Computed values

Compound; Space group; System; Method; Remark; Result
ordered Mg0.2Cd0.8Te; R3m; Cr(Mg) center, in the growth environment that most promotes this defect; r2SCAN+rVV10 with HSE06 band edges; -; midgap formation energy 0.92 eV
ZnCN2; I-42d; Li(Zn) center; r2SCAN with HSE06 band edges; further charges may be stable; "zero-phonon line for electron capture in charge state 0 3.81 eV; structural relaxation energy after a defect of charge 0 captures an electron 0.85 eV; mean phonon energy Eph for capture of an electron by the 0 charge state 44 meV; lower bound to the Huang-Rhys S factor for electron capture at a centre in charge state 0 19.2; classical ΔEb for nonradiative electron capture at charge 0 2.55 eV; emission peak energy for radiative electron capture in charge state 0 2.95 eV"